Calculated properties

orthorhombic MnFeAlSi [Pmmm, #47] by r2SCAN => ε′(633 nm) 4.6, imaginary part of the dielectric function at 633 nm 21
YSiTe3 [P-31m] by r2SCAN+rVV10 => shear modulus μ 14.6 GPa, E 36.0 GPa, Poisson ratio (ν) 0.24, volumetric mass density 5.00 g/cm³, incompressibility K 20.2 GPa, A_U 2.1
Sc5Si3 [P63/mcm] by r2SCAN with the coupling to phonons => Sommerfeld coefficient γ (r2SCAN, SOC-corrected where applicable) 14.93 mJ/(mol K²)
orthorhombic Pd3GeSe [Pmc21, #26] by r2SCAN => zz component of the Ge electric-field-gradient tensor in its principal axis system 11.3 ×10²¹ V/m², asymmetry parameter of the electric field gradient at Ge 0.13, magnitude of the Ge quadrupole coupling constant 53.3 MHz, highest Ge NQR frequency 8.88 MHz, zz component of the Se electric-field-gradient tensor in its principal axis system -8.61 ×10²¹ V/m², asymmetry parameter of the electric field gradient at Se 0.83